defect chalcopyrite magnesium gallium selenide by r2SCAN+rVV10 => net magnetic moment 0.00 μB per formula unit
CrMn4Si2 [P4/nmm] by r2SCAN => magnetic moment 0.00 μB/formula unit
α-manganese arsenide by r2SCAN => magnetic moment 3.42 μB per formula unit
trigonal Rb$_3$Y(BO$_3$)$_2$ [P-3m1] by r2SCAN+rVV10 => net moment m per formula unit 0.00 μ_B
tetragonal DyRuSi$_3$ [I4mm] by r2SCAN (remark: another spin order may be lower) => magnetic moment 4.85 μB/formula unit
tetragonal Nb$_3$Fe$_2$Pd [P4/mmm] by MS2 (remark: another spin order may be lower) => total spin moment 2.39 μB per formula unit
trigonal BaMoAsO$_6$ [P-31c] by LDA => total spin moment per formula unit 0.00 μB
trigonal Fe$_2$Zn$_3$ [P-3m1] by PBEsol (remark: another spin order may be lower) => net moment per formula unit 3.85 μB
trigonal Nb$_4$SeS$_7$ [P-3m1] by r2SCAN+rVV10 (remark: the magnetic order is undecided) => magnetic moment per formula unit 0.00 μB
rock-salt CoO [Fm-3m] by r2SCAN+U+rVV10 => magnetic moment 0.00 μB per formula unit
rhombohedral NaLi$_3$F$_4$ [R-3m] by r2SCAN => total spin moment 0.00 μB per formula unit
orthorhombic In$_3$AlGeSiAs$_4$ [Pmn2$_1$] by r2SCAN+rVV10 => net moment 0.00 μB/formula unit
Li2BON [Pmmn] by r2SCAN => magnetic moment per formula unit 0.00 μB
monoclinic Al$_4$C$_2$SeS [P2$_1$] by r2SCAN => total magnetic moment 0.00 μB/formula unit
gamma-lithium iron(III) oxide by PBE+U => magnetic moment per formula unit 0.00 μB
monoclinic LiCr$_5$Se$_8$ [C2/m] by r2SCAN => net moment per formula unit 15.01 μB